1. Bi2NiPd in P-3m1: PET-OMat-S (machine-learned potential) unit cell volume 85.76 Å³, number of formula units Z 1, volume per atom 21.44 Å³
2. Ga6In6As11P in Amm2: HSE06 unit cell volume 1282 Å³, number of formula units Z 2